DFT results

- PbY8Sc7O16(O2)8 (Pm): DFT (r2SCAN) theoretical band gap 1.23 eV
- MgZnSn2As4 (I-4): r²SCAN+SOC (remark: The undoped crystal's own electrons and holes change the coefficient by 10 μV/K or more up to 10¹⁹ per cm³ at 900 K, and the second set's often at heavier doping and lower temperature too. Those values hang on the gap, and on giving electrons and holes the same relaxation time. r2SCAN usually makes a gap too narrow. HSE06 gives these bands a gap of 0.93 eV) undoped Seebeck coefficient with scattering by density of states (300 K) -944 μV/K, undoped Seebeck coefficient with scattering by density of states (600 K) -456 μV/K, undoped Seebeck coefficient with scattering by density of states (900 K) -294 μV/K
- Y2Rh3Ir2B4 (Fmmm): DFT (r2SCAN) elastic constant (C11) 436 GPa, elastic constant (C12) 109 GPa, elastic constant (C13) 115 GPa, elastic constant (C22) 302 GPa, elastic constant (C23) 155 GPa, elastic constant (C33) 415 GPa
- cubic BN(100) grown on orthorhombic GeAsSe(001): r²SCAN+rVV10 with HSE06 band edges valence offset (film less substrate) 0.660 eV, conduction offset (film less substrate) 4.18 eV
- La6FePd2 (P21/c): DFT (r2SCAN) resistivity times mean free path along worst axis 35.5 ×10⁻¹⁶ Ω m², spin polarisation of current 9 %
- TaSn (P213), (001) surface, 5.4 Å film: DFT-PBEsol work function 4.05 eV
- RuGa contact on O-terminated diamond(111): r²SCAN with HSE06 band edges (remark: this method failed its lab check) electron barrier 4.24 eV, hole barrier 1.05 eV
- KAsO3 (P212121): DFT (r2SCAN) density 3.06 g/cm³, energy above competing phases 10 meV/atom, cohesive energy 4.11 eV/atom
- Sr3Ga3Ge2NbO14 (P321): DFT (r2SCAN) net magnetic moment 0.00 μB/atom
- CrThS3 (Pnma): DFT (r2SCAN) band centre from the valence band top (filled shells, S 3p) -3.84 eV
- Cu6Zn3As4S12 (R3), Zn vacancy, in the growth that favours it most: r²SCAN with HSE06 band edges (remark: further charges may be stable) formation energy with Fermi level at valence band top (charge -2) 1.51 eV
- Y2Hf4Al3N3 (C2/c): DFT (r2SCAN) states at the Fermi level 0.38 per eV per atom
- Sn2PbSi (I-42d): hybrid DFT (HSE06) volume 32.0 Å³/atom
- Bi2SSe2 (Pnma), (001) surface, 5.8 Å film: DFT-PBEsol surface electron affinity 4.42 eV
- Be3Zn3P4 (Pm): DFT (r2SCAN) density 3.60 g/cm³, energy above competing phases 40 meV/atom, cohesive energy 3.20 eV/atom
- RbNa2AsO4 (I-42m): DFT (r2SCAN) formation energy -1.87 eV/atom